{"formula": "Ba₃Ru₂O₇", "sg": "I4/mmm, #139", "xc": "r2SCAN, from the optical spectrum", "plasma frequency of the conduction electrons [eV]": 2.73}
{"formula": "Zr₃Te", "sg": "I4̄, #82", "xc": "r2SCAN, from the optical spectrum", "plasma frequency of the conduction electrons [eV]": 1.39}
{"formula": "ScTiN₂", "sg": "P4/nmm, #129", "xc": "r2SCAN+rVV10, from the optical spectrum", "plasma frequency of the conduction electrons [eV]": 4.49}
{"formula": "Ni2Ir2Pt", "sg": "C2/m", "case": "wavelength: 633, thickness: 10", "xc": "r2SCAN, from the optical spectrum", "plasma frequency of the conduction electrons [eV]": 3.11}